formula; symmetry; method; remark; mixing enthalpy with respect to Pmn21 Ag₂ZnSiS₄ and Pmn21 Ag₂ZnSiSe₄ [meV atom⁻¹]
ZnAg₂SiSe₂S₂; Pc; rev-vdW-DF2; doubtful: it includes the strain energy of another functional's geometry; 2.118